Crystal & Space group & Theory & Remark & Result \\
\hline
GaZr3Hf3Sb2 & P-62m & HISS & - & unit cell volume 192.0 Å³; number of formula units Z 1; volume per atom 21.33 Å³ \\
RuTa3 & Pm-3n & vdW-DF-cx & - & unit cell volume (8 atoms) 133.8 Å³ \\
BeCd3TeS3 & Amm2 & PBEsol & doubtful: two programs disagree under PBEsol & unit cell volume 383.0 Å³; number of atoms in the cell 16 \\
alpha-GeSe & Pnma & rev-vdW-DF2 & - & unit cell volume (8 atoms) 191.0 Å³; volume per atom 23.87 Å³ \\
Sb2AlAs3 & I-4m2 & PBE+D3(BJ) & - & unit cell volume (Z = 2) 338.7 Å³ \\
BeNaAs & P4/nmm & r2SCAN+D3(BJ)-ATM & - & unit cell volume 101.2 Å³; number of atoms in the cell 6; volume per atom 16.87 Å³ \\
Pd2Ru2SbAs & P-4m2 & optB86b-vdW & - & unit cell volume (6 atoms) 103.7 Å³; volume per atom 17.28 Å³ \\
CuIr2Sc3 & P4/mmm & r²SCAN & - & unit cell volume 100.4 Å³; number of atoms in the cell 6 \\
Ga2NbSn3N2 & P3m1 & r²SCAN & - & unit cell volume 154.9 Å³; number of atoms in the cell 8 \\
Al2CoTi & Cmcm & r²SCAN & - & unit cell volume 228.0 Å³; number of formula units Z 4 \\
NpKO4 & P2_1/c & r²SCAN & - & unit cell volume (12 atoms) 204.4 Å³; volume per atom 17.03 Å³ \\
BeSrF4 & I4_1/a & r²SCAN & - & unit cell volume 294.0 Å³; number of formula units Z 4; volume per atom 12.25 Å³ \\